Ni₃Cs₄O₆ (P1̄) by r²SCAN+U -> density of states effective mass for electrons 9.8 m0, effective conduction band density of states (300 K) 7.8e+20 cm⁻³, separation between the lowest conduction band and the next one of the same spin 0.06 eV, energy separation to the opposite-spin conduction band minimum 0.44 eV, valence-band hole effective mass 5.3 m0, mh* (DOS) 4.6 m0
SbOF3 (P212121) by r2SCAN -> density of states effective mass for electrons 0.54 m0, effective conduction band density of states (300 K) 1e+19 cm⁻³, CB1–CB2 separation 1.89 eV, valence-band hole effective mass 12 m0, mh* (DOS) 16 m0, VB effective density of states at room temperature 1.7e+21 cm⁻³